With r2SCAN+rVV10, we obtain for SnCl$_2$·2H$_2$O (space group P2$_1$/c, no. 14) an electron density-of-states effective mass of 2.2 m_e, a CB effective density of states at 300 K of 8.3e+19 cm^-3, a gap to the next-higher conduction band of 0.00 eV, an effective mass of a hole (m*$_h$) of 5.7 m_e, a valence band DOS mass of 12 m_e and a 300 K effective density of valence-band states N$_V$ of 1e+21 cm^-3.
With r2SCAN+rVV10, we obtain for K$_2$Hg$_3$Br$_8$ (space group C2/m, no. 12) an electron density-of-states effective mass of 0.53 m_e, a CB effective density of states at 300 K of 9.8e+18 cm^-3, a gap to the next-higher conduction band of 0.74 eV, an effective mass of a hole (m*$_h$) of 1.8 m_e, a valence band DOS mass of 2.1 m_e and a 300 K effective density of valence-band states N$_V$ of 7.9e+19 cm^-3.
Calculations on BaHf(PO$_4$)$_2$ (space group P-3, no. 147) with r²SCAN yield an electron density-of-states effective mass of 1.7 m_e, a CB effective density of states at 300 K of 5.8e+19 cm^-3, a gap to the next-higher conduction band of 0.12 eV, an effective mass of a hole (m*$_h$) of 6.0 m_e, a valence band DOS mass of 11 m_e and a 300 K effective density of valence-band states N$_V$ of 9.7e+20 cm^-3.
With r2SCAN+rVV10, we obtain for Rb$_2$Ce$_2$NpS$_6$ (space group C2/m, no. 12) an electron density-of-states effective mass of 15 m_e, a CB effective density of states at 300 K of 1.4e+21 cm^-3, a gap to the next-higher conduction band in the same spin channel of 0.00 eV, an opposite-spin CB edge relative to the overall CB minimum of 0.70 eV, an effective mass of a hole (m*$_h$) of 28 m_e and a valence band DOS mass of 10 m_e.
With r2SCAN+U, we obtain for La$_3$UO$_7$ (space group Cmcm, no. 63) an electron density-of-states effective mass of 7.2 m_e, a CB effective density of states at 300 K of 4.8e+20 cm^-3, a gap to the next-higher conduction band in the same spin channel of 0.00 eV, an opposite-spin CB edge relative to the overall CB minimum of 0.14 eV, an effective mass of a hole (m*$_h$) of 38 m_e and a valence band DOS mass of 14 m_e.
Calculations on KRhHCl6 (space group P1) with r2SCAN+rVV10 yield an electron density-of-states effective mass of 2.4 m_e, a CB effective density of states at 300 K of 9.5e+19 cm^-3, a gap to the next-higher conduction band in the same spin channel of 1.70 eV, an effective mass of a hole (m*$_h$) of 6.9 m_e, a valence band DOS mass of 9.6 m_e and a 300 K effective density of valence-band states N$_V$ of 7.4e+20 cm^-3.
Calculations on Ca$_4$BiAsO (space group I4mm, no. 107) with r²SCAN yield an electron density-of-states effective mass of 0.37 m_e, a CB effective density of states at 300 K of 5.6e+18 cm^-3, a gap to the next-higher conduction band of 0.33 eV, an effective mass of a hole (m*$_h$) of 0.42 m_e, a valence band DOS mass of 1.0 m_e and a 300 K effective density of valence-band states N$_V$ of 2.6e+19 cm^-3.
With r2SCAN+U, we obtain for Li2FeTiO4 (space group Cc) an electron density-of-states effective mass of 3.8 m_e, a CB effective density of states at 300 K of 1.8e+20 cm^-3, a gap to the next-higher conduction band in the same spin channel of 0.00 eV, an effective mass of a hole (m*$_h$) of 28 m_e, a valence band DOS mass of 15 m_e and a 300 K effective density of valence-band states N$_V$ of 1.4e+21 cm^-3.
With r2SCAN+rVV10, we obtain for In$_2$PaCl$_6$ (space group P2$_1$/c, no. 14) an electron density-of-states effective mass of 13 m_e, a CB effective density of states at 300 K of 1.2e+21 cm^-3, a gap to the next-higher conduction band in the same spin channel of 0.00 eV, a valence band DOS mass of 17 m_e, a 300 K effective density of valence-band states N$_V$ of 1.7e+21 cm^-3 and an energy offset ΔE to the next same-spin valence band of 1.75 eV.
Calculations on Li$_2$CdUSe$_4$ (space group P2/m, no. 10) with r²SCAN yield an electron density-of-states effective mass of 3.7 m_e, a CB effective density of states at 300 K of 1.8e+20 cm^-3, a gap to the next-higher conduction band in the same spin channel of 0.19 eV, an opposite-spin CB edge relative to the overall CB minimum of 0.88 eV, an effective mass of a hole (m*$_h$) of 1.6 m_e and a valence band DOS mass of 3.1 m_e.
Calculations on Rb2SrCeBr8 (space group P2/m) with r2SCAN+rVV10 yield an electron density-of-states effective mass of 28 m_e, a CB effective density of states at 300 K of 3.8e+21 cm^-3, a gap to the next-higher conduction band of 0.12 eV, an effective mass of a hole (m*$_h$) of 24 m_e, a valence band DOS mass of 14 m_e and a 300 K effective density of valence-band states N$_V$ of 1.3e+21 cm^-3.
Calculations on Na$_3$Ta$_3$WN$_8$ (space group R-3m, no. 166) with r²SCAN yield an electron density-of-states effective mass of 0.87 m_e, a CB effective density of states at 300 K of 2e+19 cm^-3, a gap to the next-higher conduction band of 0.13 eV, an effective mass of a hole (m*$_h$) of 0.40 m_e, a valence band DOS mass of 1.8 m_e and a 300 K effective density of valence-band states N$_V$ of 6.2e+19 cm^-3.